Computed values

Within r2SCAN meta-GGA, yttrium nickel zinc arsenide (Y2Ni4ZnAs3) in P-4m2 is found to have an average imaginary part of the interband relative permittivity (800–2500 nm) of 26.